Computed values

Si7Se12S2 [#82] by r2SCAN meta-GGA → volume of the unit cell 1838 Å³, number of atoms in the cell 42
Au2ZnSiS4 [#121] by WC → volume of the unit cell (Z = 2) 322.9 Å³
SrCa3Ir [C2/m] by r2SCAN meta-GGA → volume of the unit cell (20 atoms) 709.2 Å³, volume per atom 35.46 Å³
TaF3Br [#12] by HSE06+D3(BJ) → volume of the unit cell (20 atoms) 384.8 Å³
potassium silver oxide (KAgO2) [#12] by GGA-PBEsol → volume of the unit cell 129.8 Å³, number of atoms in the cell 8
cadmium mercury phosphide (Cd3Hg3P4) [#111] by PET-OMat-S (machine-learned potential) → volume of the unit cell 253.2 Å³, number of formula units Z 1
barium cadmium oxide (BaCdO2) [#62] by GGA-PBE → volume of the unit cell (Z = 4) 278.7 Å³, volume per atom 17.42 Å³
calcium thorium nitride (CaThN2) [#166] by r2SCAN meta-GGA → volume of the unit cell (hexagonal axes) 202.0 Å³, number of formula units Z 3, volume per atom 16.83 Å³